Calculated properties

| Formula | Space group | Functional | Reflectance (λ = 450 nm) [%] | Reflectance (λ = 550 nm) [%] | Reflectance (λ = 633 nm) [%] | Reflectance (λ = 650 nm) [%] |
|---|---|---|---|---|---|---|
| hexagonal Al₂Pd₄LaCa | P-6m2, No. 187 | r2SCAN meta-GGA | 39 | 48 | 63 | 65 |
| Ca3RhPd2 | Cmmm | r2SCAN meta-GGA | 52 | 63 | 68 | 69 |
| tetragonal CoNdGe₃ | I4mm, No. 107 | r2SCAN meta-GGA | 52 | 59 | 58 | 58 |